First-principles data

At the r²SCAN level, W4SO7 [R3] shows a unit cell volume (hexagonal axes) of 396.1 Å³ and a number of atoms in the cell of 36.

At the GGA-PBEsol level, Ti2PtAu [Cmmm] shows a volume of the unit cell of 123.9 Å³ and a number of formula units Z of 2.

At the GGA-PBE level, Y2Sc3N5 [C2/m] shows a conventional cell volume of 257.2 Å³ and a number of formula units Z of 2.

According to GGA-PBEsol, BaSr2Mg3O6 [C2] has a cell volume V (Z = 2) of 376.1 Å³.

According to GGA-PBEsol, Rb2LaBiTe3S [Pm] has a unit cell volume (Z = 1) of 290.7 Å³.

According to rev-vdW-DF2, GeSnS2Te2 [P-3m1] has a unit cell volume of 147.0 Å³ and a number of formula units Z of 1.

At the GGA-PBEsol level, WSTe [F-43m] shows a unit cell volume (Z = 16) of 1048 Å³ and a volume per atom of 21.84 Å³.

At the r2SCAN+D3(BJ) level, MgAl2F8 [C2/m] (remark: doubtful) shows a unit-cell volume (Z = 2) of 309.6 Å³ and a volume per atom of 14.07 Å³.

At the SevenNet-l3i5 (machine-learned potential) level, RuPb2 [I4/mcm] shows a cell volume V of 271.5 Å³ and a number of formula units Z of 4.

At the r²SCAN level, Pb2TiZrO6 [P4/mmm] shows a volume of the unit cell of 133.7 Å³ and a number of formula units Z of 1.

According to BLYP, Ta3W [P4/mmm] has a volume of the conventional unit cell (Z = 1) of 72.53 Å³.

At the r²SCAN level, ZnMnO3 [R-3] shows a volume of the conventional unit cell (hexagonal axes, 30 atoms) of 291.6 Å³ and a volume per atom of 9.720 Å³.

According to RPBE, fcc Cu has a volume of the conventional unit cell of 49.73 Å³, a number of atoms in the cell of 4 and a volume per atom of 12.43 Å³.

At the WC level, La3TiAl2O9 [Cmmm] shows a unit-cell volume of 338.3 Å³ and a number of atoms in the cell of 30.

According to SevenNet-0 (machine-learned potential), Ni3Ga2Al [P-3m1] has a volume of the unit cell (6 atoms) of 73.31 Å³ and a volume per atom of 12.22 Å³.

At the r²SCAN level, YBiHf2O8 [P2] shows a conventional cell volume (12 atoms) of 155.5 Å³ and a volume per atom of 12.96 Å³.